Simulation summary

PBEsol run on tantalum carbide TaC (R-3m) finished: unit cell volume (hexagonal axes, 12 atoms) = 160.7 Å³
SOGGA11 run on TaV3Co2 (Fmm2) finished: unit cell volume = 336.9 Å³, number of atoms in the cell = 24, volume per atom = 14.04 Å³
MACE-MPA-0 (machine-learned potential) run on Ge₂SnSiO₈ (Immm) finished: unit cell volume = 240.4 Å³, number of atoms in the cell = 24, volume per atom = 10.02 Å³
PBEsol run on ilmenite-type NaNbO3 (R-3) finished: unit cell volume (hexagonal axes, 30 atoms) = 384.2 Å³, volume per atom = 12.81 Å³
HSE06 run on Ti₂ZnGa₅ intermetallic (Cmmm) finished: unit cell volume (16 atoms) = 248.4 Å³
PBE run on ZrVSi2 (Pmmm) finished: unit cell volume = 62.36 Å³, number of atoms in the cell = 4, volume per atom = 15.59 Å³
PBEsol run on Mo₆PtAl intermetallic (Pm-3) finished: unit cell volume = 120.8 Å³, number of formula units Z = 1
r2SCAN run on BaU2O7 (I41/amd) finished: unit cell volume (40 atoms) = 614.8 Å³
r2SCAN run on TaCuAl₂ intermetallic (P4/mmm) finished: unit cell volume = 58.68 Å³, number of formula units Z = 1
r2SCAN+U run on FeVMoO7 (P-1) finished: unit cell volume (20 atoms) = 287.8 Å³
r2SCAN run on tantalum niobium germanide Ta₄NbGe₃ (I4/mcm) finished: unit cell volume = 527.2 Å³, number of formula units Z = 4, volume per atom = 16.48 Å³
MS2 run on Ca2AuP (Fm-3m) finished: unit cell volume (Z = 4) = 362.2 Å³, volume per atom = 22.64 Å³
PET-OMAD-S+D3(BJ) (machine-learned potential) run on LuSF (P4/nmm) finished: unit cell volume = 88.05 Å³, number of atoms in the cell = 6
PBEsol run on antiperovskite La₃InC finished: unit cell volume (5 atoms) = 137.9 Å³, volume per atom = 27.57 Å³
r2SCAN run on PbTiF6 (R-3m) finished: unit cell volume (hexagonal axes, 24 atoms) = 317.5 Å³, volume per atom = 13.23 Å³
LDA run on Ga₂PAs (Pmn2₁) finished: unit cell volume = 169.3 Å³, number of atoms in the cell = 8
MACE-MPA-0 (machine-learned potential) run on La₂ScTa intermetallic (Pmm2) finished: unit cell volume (4 atoms) = 106.0 Å³, volume per atom = 26.49 Å³
r2SCAN run on scandium tin nitride Sc₆Sn₂N (Fm-3m) finished: unit cell volume (Z = 4) = 725.6 Å³
r2SCAN run on KSmP4O12 (C2/c) finished: unit cell volume = 964.1 Å³, number of formula units Z = 4
PBE run on gold uranium telluride AuUTe (P4/nmm) finished: unit cell volume (6 atoms) = 157.3 Å³
r2SCAN run on nickel phosphide NiP (P6₃/mmc) finished: unit cell volume (Z = 2) = 49.24 Å³
r2SCAN run on magnesium tantalum oxide Mg₂Ta₂O₅ (Im-3m) finished: unit cell volume (Z = 6) = 585.9 Å³
PBEsol run on zinc-blende GaSb finished: unit cell volume = 228.6 Å³, number of atoms in the cell = 8, volume per atom = 28.57 Å³
r2SCAN run on BaPdBN (P4/nmm) finished: unit cell volume = 132.0 Å³, number of formula units Z = 2